First-principles data

According to MACE-MPA-0+D3(BJ) (machine-learned potential), HfZr2GeO8 (space group Imm2) has a volume of the conventional unit cell of 289.9 Å³ and a number of formula units Z of 2.